First-principles data

compound  space group  case  experiment  theory  remark  maximum zone-center phonon frequency (no LO-TO splitting) [cm⁻¹]
Li2CAs2  I4/mmm, #139  -  -  WC  without LO-TO splitting  1006
ordered Mg0.5Cd0.5Se  P3m1, #156  -  -  PET-OMAD-S (machine-learned potential)  without LO-TO splitting  267
hcp Mg  P6_3/mmc, #194  +4.5% biaxial strain in the (10-10) plane, other dimensions held  unstrained Mg (hcp, P63/mmc): highest zone-centre phonon = 7.23 THz (290 K, Γ3+ mode, from force-constant fit to measured phonon data)  PBE  without LO-TO splitting  215
MoTiN2  P-6m2  on the lattice of HfTiN2  -  MACE-MPA-0 (machine-learned potential)  without LO-TO splitting  420
ordered Hf0.5Ti0.5C  P4/mmm, #123  -  -  PBEsol  without LO-TO splitting  653
nickeline (NiAs)  -  -  -  PBEsol  without LO-TO splitting  300
γ-TiAl  P4/mmm  at 10 GPa  -  LDA  without LO-TO splitting  362
hexagonal La2O2S  -  at 6 GPa  -  PBEsol  without LO-TO splitting  419
InAlAsSb  P3m1, #156  -  -  PBEsol  without LO-TO splitting  341
Ra2ZnF6  Fm-3m, #225  -  -  HSE06  without LO-TO splitting  454
NbO2(ClO2)  C2  -  -  r²SCAN+rVV10  without LO-TO splitting  845
ScAg2  I4/mmm  -  -  PBE  without LO-TO splitting  204
TaZr2TiN4  P4/mmm  -  -  PET-OMat-S (machine-learned potential)  without LO-TO splitting  527
CoAl3O6  R3, #146  -  -  r2SCAN  without LO-TO splitting  748
Ca2ZnN2  I4/mmm, #139  -0.8% biaxial strain in the (001) plane  -  PBEsol  without LO-TO splitting  676
Rb2SnBr2Cl2  I4/mmm, #139  -  -  r²SCAN+rVV10  without LO-TO splitting  132